{"compound": "CaCdGe", "space_group": "P4/nmm", "method": "SG4", "unit cell volume (Z = 2) [Å³]": 138.9, "volume per atom [Å³]": 23.14}
{"compound": "In2Na2GeS6", "space_group": "Cc", "method": "HSE06+D3", "unit cell volume [Å³]": 1053, "number of formula units Z": 4, "volume per atom [Å³]": 23.94}
{"compound": "ScCoRa3O6", "space_group": "I4mm", "method": "r2SCAN", "unit cell volume [Å³]": 379.3, "number of formula units Z": 2, "volume per atom [Å³]": 17.24}
{"compound": "LaNbSe4", "space_group": "C2/c", "method": "PBEsol", "unit cell volume (Z = 4) [Å³]": 617.1, "volume per atom [Å³]": 25.71}
{"compound": "Hf2CAs", "space_group": "P63/mmc", "method": "PET-MAD-S 1.6 (machine-learned potential)", "unit cell volume [Å³]": 125.8, "number of formula units Z": 2}
{"compound": "L10 FePd", "space_group": "P4/mmm", "method": "RPBE", "unit cell volume [Å³]": 28.57, "number of formula units Z": 1}
{"compound": "Ga2S2Se", "space_group": "I41md", "method": "PET-MAD-S 1.6 (machine-learned potential)", "unit cell volume [Å³]": 495.7, "number of atoms in the cell": 20}
{"compound": "praseodymium chromate(V)", "space_group": "I41/amd", "method": "r2SCAN+U", "unit cell volume [Å³]": 351.4, "number of formula units Z": 4}
{"compound": "Y2NiPdGe", "space_group": "Imm2", "method": "PBEsol", "unit cell volume [Å³]": 188.2, "number of atoms in the cell": 10}
{"compound": "LiBi", "space_group": "P4/mmm", "method": "r2SCAN", "unit cell volume [Å³]": 48.15, "number of atoms in the cell": 2}
{"compound": "indium(III) phosphate", "space_group": "I-4", "method": "N12", "unit cell volume (Z = 2) [Å³]": 220.7, "volume per atom [Å³]": 18.39}
{"compound": "MgBaPH", "space_group": "P3m1", "method": "PBEsol", "unit cell volume (Z = 1) [Å³]": 80.66, "volume per atom [Å³]": 20.17}
{"compound": "Eu10Ru6Zn3Al", "space_group": "R3", "method": "PBE+U", "unit cell volume (hexagonal axes) [Å³]": 1511, "number of formula units Z": 3, "volume per atom [Å³]": 25.19}
{"compound": "Mg2SrO3", "space_group": "Immm", "method": "r2SCAN", "unit cell volume (12 atoms) [Å³]": 146.5}
{"compound": "Al4CaLi2Te8", "space_group": "P-4", "method": "r2SCAN", "unit cell volume [Å³]": 500.9, "number of formula units Z": 1, "volume per atom [Å³]": 33.39}
{"compound": "Ni31Si12", "space_group": "P321", "method": "PBE", "unit cell volume [Å³]": 474.3, "number of formula units Z": 1}